Calculated properties

| Formula | Symmetry | Theory | Result |
|---|---|---|---|
| Co3Sb5As | P2/m | r2SCAN meta-GGA | number of electrons in occupied 3d states per Co atom 8.0; normalized first moment of the occupied Co 3d projected density of states about EF -1.66 eV; number of electrons in occupied 5s states per Sb atom 1.7; normalized first moment of the occupied Sb 5s projected density of states about EF -9.37 eV; number of electrons in occupied 5p states per Sb atom 3.3; normalized first moment of the occupied Sb 5p projected density of states about EF -3.32 eV |
| monoclinic SrPu(PO4)2 | C2/m, monoclinic | r2SCAN+U | number of electrons in occupied 6d states per Pu atom 1.3; occupied Pu 6d band centre relative to the VBM -4.09 eV; number of electrons in occupied 5f states per Pu atom 4.7; occupied Pu 5f band centre relative to the VBM -1.49 eV; number of electrons in occupied 3p states per P atom 1.0; occupied P 3p band centre relative to the VBM -4.95 eV |
| rhombohedral TiZn3Ga3 | R-3m, rhombohedral | r2SCAN meta-GGA | number of electrons in occupied 4p states per Ga atom 2.5; normalized first moment of the occupied Ga 4p projected density of states about EF -3.72 eV |
| Ca3Bi2Sb | P63/mcm | r2SCAN+rVV10 | number of electrons in occupied 6s states per Bi atom 1.8; normalized first moment of the occupied Bi 6s projected density of states about EF -10.33 eV; number of electrons in occupied 6p states per Bi atom 4.4; normalized first moment of the occupied Bi 6p projected density of states about EF -1.71 eV; number of electrons in occupied 5s states per Sb atom 1.8; normalized first moment of the occupied Sb 5s projected density of states about EF -8.75 eV |
| Ba2RhPt3Sn4 | P-4m2 | r2SCAN meta-GGA | number of electrons in occupied 5p states per Ba atom 6.0; normalized first moment of the occupied Ba 5p projected density of states about EF -13.40 eV; number of electrons in occupied 4d states per Rh atom 8.6; normalized first moment of the occupied Rh 4d projected density of states about EF -2.07 eV; number of electrons in occupied 5d states per Pt atom 9.1; normalized first moment of the occupied Pt 5d projected density of states about EF -3.32 eV |
| YPt2Ge2 | P4/nmm | r2SCAN meta-GGA | number of electrons in occupied 4d states per Y atom 2.0; normalized first moment of the occupied Y 4d projected density of states about EF -2.77 eV; number of electrons in occupied 5d states per Pt atom 9.0; normalized first moment of the occupied Pt 5d projected density of states about EF -4.17 eV; number of electrons in occupied 4s states per Ge atom 1.4; normalized first moment of the occupied Ge 4s projected density of states about EF -9.63 eV |
| K3La2CeO6 | C2/m | r2SCAN+U | number of electrons in occupied 5d states per Ce atom 1.2; occupied Ce 5d band centre relative to the VBM -4.27 eV; number of electrons in occupied 4f states per Ce atom 1.2; occupied Ce 4f band centre relative to the VBM -0.42 eV; number of electrons in occupied 2p states per O atom 4.9; occupied O 2p band centre relative to the VBM -3.79 eV |
| monoclinic CoSO4·H2O | C2/c, monoclinic | r2SCAN+U | number of electrons in occupied 2p states per O atom 5.0; occupied O 2p band centre relative to the VBM -3.92 eV |